formula; space group; theory; result
VMoSi4; P4/mmm; DFT (r2SCAN); "cell volume 77.76 Å³; number of atoms in the cell 6"
VTaF; #8; PET-OMAD-S (machine-learned potential); unit cell volume (6 atoms) 80.45 Å³
GaAl3NAs3; P3m1; DFT (r2SCAN); unit cell volume (8 atoms) 155.4 Å³
Hf2PdO6; #166; DFT (r2SCAN); "unit cell volume (hexagonal axes) 353.4 Å³; number of formula units Z 3; volume per atom 13.09 Å³"
AgNaCl2; #156; DFT (PBE); unit cell volume (Z = 3) 271.7 Å³
ordered AlP0.25As0.5Sb0.25; #115; hybrid DFT (HSE06); "volume of the unit cell 190.1 Å³; number of atoms in the cell 8"
BaY2Ag3; P4/mmm; PET-OMat-S (machine-learned potential); conventional cell volume (6 atoms) 163.3 Å³
ErNiSb2; P4/nmm; DFT (r2SCAN); "unit cell volume 173.8 Å³; number of atoms in the cell 8"
Al2Cd3P4; #15; DFT (r2SCAN); unit cell volume (Z = 4) 791.9 Å³
ReSc2B6; #55; DFT (r2SCAN); unit cell volume (Z = 4) 348.8 Å³
TiTaSi; #127; HSE03; unit cell volume (Z = 4) 187.6 Å³
MgZnO2; Cm; DFT (PBE); "cell volume V 196.3 Å³; number of formula units Z 4"